ordered Si0.5Sn0.5 in P-3m1, No. 164 / PET-MAD-S 1.6 (machine-learned potential) / cell volume (4 atoms): 107.9 Å³ / volume per atom: 26.97 Å³
Pb5SnS5Te in P3m1, No. 156 / r²SCAN+rVV10 / unit cell volume: 338.6 Å³ / number of atoms in the cell: 12 / volume per atom: 28.22 Å³
PdSi in P213, No. 198 / PBEsol / unit cell volume: 112.7 Å³ / number of atoms in the cell: 8
ferroelectric LiNbO3 in R3c / vdW-DF-cx / cell volume V (hexagonal axes, 30 atoms): 318.0 Å³ / volume per atom: 10.60 Å³
HfPt2Al in Fm-3m / PET-OMAD-S (machine-learned potential) / unit cell volume: 260.8 Å³ / number of atoms in the cell: 16
chalcopyrite AgAlSe2 in I-42d, No. 122 / rVV10 / unit cell volume (16 atoms): 409.4 Å³
LiFeS2 in R3, No. 146 / r2SCAN / unit cell volume (hexagonal axes): 868.0 Å³ / number of atoms in the cell: 36 / volume per atom: 24.11 Å³
NiHf2GeTe5 in Cmcm, No. 63 / r²SCAN+rVV10 / volume of the unit cell (Z = 4): 976.3 Å³
cubic CsPbBr3 in Pm-3m / WC / cell volume V: 205.4 Å³ / number of formula units Z: 1 / volume per atom: 41.08 Å³
RbAlSiO4 in I-4, No. 82 / SCAN+rVV10 / cell volume V: 225.4 Å³ / number of atoms in the cell: 14
NbRh in Pmma, No. 51 / PBEsol / volume of the unit cell: 61.56 Å³ / number of formula units Z: 2 / volume per atom: 15.39 Å³
Cu2CdSiSe2S2 in C2, No. 5 / r2SCAN / unit cell volume (Z = 2): 330.6 Å³ / volume per atom: 20.66 Å³
W3NbRh2 in Fmm2, No. 42 / HSE06 / conventional cell volume (24 atoms): 380.4 Å³ / volume per atom: 15.85 Å³
SrEuAuAs in F-43m, No. 216 / PBE / volume of the conventional unit cell (16 atoms): 432.0 Å³
CsTl2Pb in P21/m, No. 11 / r2SCAN / cell volume V (8 atoms): 309.8 Å³
Ta5Pd in Cmmm, No. 65 / r2SCAN / cell volume V (Z = 2): 208.7 Å³ / volume per atom: 17.39 Å³